Calculated properties

We ran PBE+D3(BJ) on CdI2-type HfS2 and found that its unit-cell volume is 64.54 Å³ and its number of formula units Z is 1.
When Al7Cr3Te14 [P-3] is calculated with r2SCAN+rVV10, the unit-cell volume is 1450 Å³, the number of formula units Z is 2 and the volume per atom is 30.21 Å³.
We ran r2SCAN meta-GGA on Ba3Ga2Ge2 [Immm] and found that its unit cell volume is 437.1 Å³ and its number of formula units Z is 2.
When TaMoFe4 [P-3m1] is calculated with EAM (force field), the cell volume V is 157.1 Å³, the number of formula units Z is 2 and the volume per atom is 13.09 Å³.
When Cd5Zn2STe6 [Cm] is calculated with Stillinger-Weber (force field), the unit cell volume (Z = 2) is 864.1 Å³.
When Cd3Zn3S2Se4 [P3m1] is calculated with r2SCAN meta-GGA, the cell volume V (Z = 1) is 295.3 Å³.
When Ba3Ge4Ta6O26 [P-62m] is calculated with r2SCAN meta-GGA, the conventional cell volume (Z = 1) is 566.7 Å³.
We ran DFT (PBEsol) on Cs2Cr3ThO12 [R32] and found that its unit cell volume (hexagonal axes) is 1082 Å³ and its number of atoms in the cell is 54.
When YRhNiB2C [I-4m2] is calculated with MACE-MPA-0 (machine-learned potential), the cell volume (Z = 2) is 140.2 Å³ and the volume per atom is 11.69 Å³.
We ran r2SCAN meta-GGA on Ga2Al3As5 [Imm2] and found that its volume of the conventional unit cell is 456.8 Å³ and its number of formula units Z is 2.
When Sc2InAl2N5 [C2/m] is calculated with SevenNet-l3i5 (machine-learned potential), the conventional cell volume is 214.0 Å³ and the number of formula units Z is 2.
When Ba2SiTeS3 [Cc] is calculated with DFT (PBEsol), the cell volume V (Z = 4) is 814.5 Å³.
When RbMn(PO4)2 [P-1] is calculated with r2SCAN+U, the unit cell volume is 166.1 Å³ and the number of formula units Z is 1.
We ran DFT (PBE) on La2Ag4AlGa [R-3m] and found that its volume of the conventional unit cell (hexagonal axes) is 543.8 Å³ and its number of atoms in the cell is 24.
We ran r2SCAN+rVV10 on TaNbSb2 [C2/m] and found that its cell volume is 3084 Å³, its number of atoms in the cell is 144 and its volume per atom is 21.42 Å³.
We ran r2SCAN meta-GGA on Ba2Pd2Cu15 [R-3m] and found that its unit cell volume (hexagonal axes) is 853.9 Å³ and its number of formula units Z is 3.
When AgMg2InTe4 [I-42m] is calculated with HSE06 hybrid DFT, the unit cell volume (Z = 2) is 544.2 Å³.
When monoclinic InSe is calculated with r2SCAN+D3(BJ), the conventional cell volume (8 atoms) is 214.9 Å³.
We ran optB86b-vdW on TaPt2 [I4/mmm] and found that its volume of the unit cell (Z = 2) is 97.39 Å³.
We ran DFT (PBEsol) on Li2MnSnSe4 [I-4] and found that its cell volume V (Z = 2) is 396.9 Å³.
We ran r2SCAN meta-GGA on K2Nb3Se6 [P6_3/mcm] and found that its unit cell volume is 540.1 Å³ and its number of formula units Z is 2.
We ran r2SCAN meta-GGA on ScTaN2 [R-3m] and found that its unit cell volume (hexagonal axes) is 129.7 Å³ and its number of atoms in the cell is 12.
When BaPdGe3 [I4mm] is calculated with DFT (PBE), the volume of the unit cell is 222.6 Å³ and the number of formula units Z is 2.
When AgCuMnF6 [P4_2nm] is calculated with PBE+U, the conventional cell volume (18 atoms) is 241.6 Å³.